Simulation summary

hexagonal Rb2PuCl6 in P63mc / r2SCAN+rVV10 / volume of the unit cell: 533.7 Å³ / number of formula units Z: 2
triclinic Na2Li3Si2H13 in P-1 / r²SCAN / unit cell volume (Z = 1): 187.6 Å³ / volume per atom: 9.380 Å³
tetragonal Na2LaYS4 in I-4m2 / PET-MAD-S 1.6 (machine-learned potential) / unit-cell volume (Z = 2): 381.7 Å³
CoCN2 in P63/mmc / GGA-PBEsol / conventional cell volume (Z = 2): 68.43 Å³
CaBi2SiO6 in P21 / r²SCAN / unit cell volume: 281.2 Å³ / number of formula units Z: 2
monoclinic ScOI (scandium oxyiodide) in P21/c / r2SCAN+D4 / volume of the unit cell (12 atoms): 275.3 Å³
triclinic TlIn3H4S4 in P1 / r2SCAN+D3(BJ) / unit cell volume: 271.2 Å³ / number of atoms in the cell: 12 / volume per atom: 22.60 Å³
MnPdTe6 in R-3 / r2SCAN+rVV10 / cell volume (hexagonal axes): 616.3 Å³ / number of atoms in the cell: 24 / volume per atom: 25.68 Å³
Cu8HgMn7O16 in P-1 / r2SCAN+U / unit cell volume (Z = 1): 383.4 Å³ / volume per atom: 11.98 Å³
trigonal K3Pd8Hg in P3m1 / r²SCAN / unit-cell volume (12 atoms): 232.2 Å³
MgHgS2 in P3m1 / SevenNet-0 (machine-learned potential) / cell volume V (12 atoms): 300.9 Å³ / volume per atom: 25.07 Å³
monoclinic Al3GaSb2Bi2 in C2 / GGA-PBE / unit cell volume: 507.6 Å³ / number of formula units Z: 2
rhombohedral potassium niobium oxide / LDA / unit cell volume (hexagonal axes, 15 atoms): 187.2 Å³
tetragonal Ta3W2Au2 in I4/mmm / r²SCAN / cell volume V: 239.0 Å³ / number of formula units Z: 2
YLuCu2Te4 in P2/m / PET-OMat-S (machine-learned potential) / unit cell volume (8 atoms): 223.9 Å³
trigonal MgLaAuP2 in P3m1 / PET-OMAD-S (machine-learned potential) / unit cell volume (5 atoms): 105.2 Å³ / volume per atom: 21.04 Å³
wurtzite AlSb in P63mc / SCAN / conventional cell volume (4 atoms): 117.6 Å³
Al2PSb in Cm / revPBE+D3 / unit cell volume (16 atoms): 394.5 Å³
SiC in P3m1 / GGA-PBEsol / volume of the unit cell: 104.3 Å³ / number of formula units Z: 5 / volume per atom: 10.43 Å³
Ag2BeCl6 in C2 / r2SCAN+rVV10 / volume of the unit cell: 390.8 Å³ / number of formula units Z: 2
trigonal Mn6Al2O in P-3m1 / GGA-PBEsol / cell volume (Z = 1): 99.48 Å³
Pd3Ag2S in P4132 / r²SCAN / volume of the unit cell (24 atoms): 386.4 Å³
triclinic RbSbS2 in P-1 / r2SCAN+rVV10 / unit-cell volume: 468.5 Å³ / number of formula units Z: 4
hexagonal TaNbN2 in P-6m2 / GGA-PBE / cell volume: 42.89 Å³ / number of atoms in the cell: 4 / volume per atom: 10.72 Å³